First-principles data

Al5P2Sb3 [I-4m2]; HSE06 (remark: doubtful: it includes the strain energy of another functional's geometry); energy of formation: -0.39 eV/atom
Ba2In2Se5 [Pbca]; SCAN; energy of formation: -1.47 eV/atom
Cr3Si-type V<sub>3</sub>Pt; r2SCAN; energy of formation: -0.49 eV/atom
monoclinic Fr<sub>4</sub>CuSb<sub>2</sub>Cl<sub>12</sub> [C2/m, no. 12]; r2SCAN+rVV10; energy of formation: -1.64 eV/atom
cubic Rb<sub>3</sub>TaSe<sub>4</sub> [I-43m, no. 217]; AM05; energy of formation: -1.19 eV/atom
orthorhombic ZrTi<sub>2</sub>Ge [Cmcm, no. 63]; r2SCAN; energy of formation: -0.62 eV/atom
monoclinic HoErY<sub>2</sub>N<sub>4</sub> [P2/m, no. 10]; r2SCAN; energy of formation: -2.01 eV/atom
monoclinic C<sub>14</sub>H<sub>10</sub>CdN<sub>12</sub>S<sub>2</sub> [P2<sub>1</sub>/c, no. 14]; r2SCAN+rVV10; energy of formation: 0.11 eV/atom
monoclinic CrMoAu<sub>10</sub> [C2/m, no. 12]; HSE06; energy of formation: 0.08 eV/atom
rhombohedral B<sub>34</sub>O<sub>9</sub>S<sub>28</sub> [R3, no. 146]; r2SCAN+rVV10; energy of formation: -0.90 eV/atom
rhombohedral AlTiV<sub>2</sub>O<sub>6</sub> [R3, no. 146]; r2SCAN+U; energy of formation: -2.89 eV/atom
orthorhombic K<sub>2</sub>LiCaI<sub>5</sub> [Cmc2<sub>1</sub>, no. 36]; r2SCAN+rVV10; energy of formation: -1.68 eV/atom
SrCuMgGaS4 [P31]; r2SCAN; energy of formation: -1.33 eV/atom
tetragonal TiPd<sub>2</sub> [I4/mmm, no. 139]; optPBE-vdW; energy of formation: -0.63 eV/atom
orthorhombic La<sub>5</sub>IrPb<sub>2</sub> [Pbam, no. 55]; r2SCAN+rVV10; energy of formation: -0.78 eV/atom
tetragonal VFePtPd [I-4m2, no. 119]; PET-OMat-S (machine-learned potential); energy of formation: -0.27 eV/atom
orthorhombic Y<sub>2</sub>CrVO<sub>8</sub> [F222, no. 22]; r2SCAN+U; energy of formation: -3.01 eV/atom
orthorhombic InGa<sub>3</sub>AsSb<sub>3</sub> [Amm2, no. 38]; BEEF-vdW; energy of formation: -0.18 eV/atom
tetragonal MnPt<sub>2</sub> [I4<sub>1</sub>/amd, no. 141]; r2SCAN; energy of formation: -0.60 eV/atom
orthorhombic CdMg<sub>2</sub>STe<sub>2</sub> [C222, no. 21]; PBEsol; energy of formation: -0.75 eV/atom
orthorhombic NiCo<sub>3</sub>B<sub>2</sub> [Fmm2, no. 42]; PBEsol; energy of formation: -0.30 eV/atom
tetragonal Rb<sub>2</sub>NaFeOF<sub>5</sub> [I4mm, no. 107]; r2SCAN+U; energy of formation: -2.62 eV/atom
tetragonal Zn<sub>5</sub>Ga<sub>2</sub> [I4/mmm, no. 139]; r2SCAN; energy of formation: 0.06 eV/atom
orthorhombic InGa<sub>3</sub>NP<sub>2</sub>As [Pmm2, no. 25]; PET-OMAD-S (machine-learned potential); energy of formation: -0.27 eV/atom
LaMgRu2Ge2 [P4mm]; r2SCAN; energy of formation: -0.58 eV/atom
orthorhombic Ca<sub>3</sub>Ni [Cmcm, no. 63]; r2SCAN+rVV10; energy of formation: 0.01 eV/atom
tetragonal MoRu<sub>3</sub>Al<sub>2</sub> [P4/mmm, no. 123]; r2SCAN; energy of formation: -0.51 eV/atom
orthorhombic Ti<sub>5</sub>Ga<sub>6</sub> [Immm, no. 71]; r2SCAN; energy of formation: -0.42 eV/atom
AgZnAsO4 [I-4]; MACE-MPA-0+D3(BJ) (machine-learned potential); energy of formation: -1.21 eV/atom
CaSe2 [Cmcm]; SevenNet-l3i5 (machine-learned potential); energy of formation: -1.28 eV/atom
orthorhombic Ba<sub>3</sub>Au<sub>4</sub>Ga<sub>4</sub> [Immm, no. 71]; r2SCAN; energy of formation: -0.66 eV/atom
Hf3Cu4Si4 [Immm]; r2SCAN; energy of formation: -0.54 eV/atom